Computed values

| crystal | space group | theory | remark | result |
|---|---|---|---|---|
| HgMn3STe3 | Amm2, no. 38 | vdW-DF2 | not the ground state | unit cell volume (Z = 2) 527.5 Å³; volume per atom 32.97 Å³ |
| tetragonal tin monophosphide | - | r2SCAN+rVV10 | - | unit cell volume (4 atoms) 88.28 Å³; volume per atom 22.07 Å³ |
| LuSc3Ru6Ni2 | R3m | r2SCAN meta-GGA | - | unit cell volume (hexagonal axes, Z = 3) 567.4 Å³; volume per atom 15.76 Å³ |
| TaZr5 | P-62m, no. 189 | PET-OMat-S (machine-learned potential) | - | unit cell volume (Z = 1) 134.7 Å³; volume per atom 22.44 Å³ |
| BaH6V | R-3, no. 148 | GGA-PBEsol | - | unit cell volume (hexagonal axes, Z = 3) 262.4 Å³ |
| HgSiS | Pmn21 | GGA-PBEsol | - | unit cell volume (6 atoms) 124.1 Å³ |
| LiO2Ta | P6_3/mmc, no. 194 | r2SCAN meta-GGA | - | unit cell volume (Z = 2) 75.84 Å³ |
| CsF3K2 | P-3m1, no. 164 | GGA-PBEsol | - | unit cell volume (Z = 1) 126.4 Å³ |
| AlGa3PSb3 | Cm, no. 8 | AM05 | - | unit cell volume 430.0 Å³; number of formula units Z 2 |
| lanthanum scandate | P6_3/mmc, no. 194 | AM05 | - | unit cell volume (10 atoms) 148.4 Å³ |
| Ga2InO6Sc | P-3m1, no. 164 | GGA-PBEsol | - | unit cell volume 112.4 Å³; number of atoms in the cell 10 |
| K3Mg2F7 | I4/mmm | r2SCAN meta-GGA | - | unit cell volume 332.2 Å³; number of formula units Z 2; volume per atom 13.84 Å³ |
| Ni2PtRuSi4Zr2 | C222, no. 21 | GGA-PBE | - | unit cell volume (Z = 2) 297.4 Å³ |
| AlBaGe2In | P3m1, no. 156 | PET-OMAD-S (machine-learned potential) | - | unit cell volume 130.7 Å³; number of atoms in the cell 5 |
| GaPTa | P4/nmm, no. 129 | PET-MAD-S 1.6 (machine-learned potential) | - | unit cell volume 95.10 Å³; number of atoms in the cell 6 |
| chromium diarsenide | C2/m, no. 12 | GGA-PBEsol | - | unit cell volume 177.8 Å³; number of atoms in the cell 12 |